Compound, Space group, Functional, Reflectance (450 nm) [%], Reflectance (550 nm) [%], Reflectance (633 nm) [%], Reflectance (650 nm) [%]
Ca3LaSi8, No. 115, r2SCAN meta-GGA, 44, 47, 52, 53
Ti2AuGa2, P4/mbm, r2SCAN meta-GGA, 49, 51, 50, 50
lukkulaisvaaraite (Ag2Pd14Te9), -, r2SCAN meta-GGA, 48, 57, 61, 62
Ni3Cu4Zn2, No. 12, r2SCAN meta-GGA, 57, 57, 61, 62
Li6CdTl5, No. 71, r2SCAN meta-GGA, 84, 87, 90, 90
Ti4BiSb, No. 107, r2SCAN meta-GGA, 40, 43, 48, 48
Au5Zn3, No. 65, r2SCAN meta-GGA, 61, 68, 77, 78
Y6Mg5Ag, No. 65, r2SCAN meta-GGA, 53, 52, 55, 55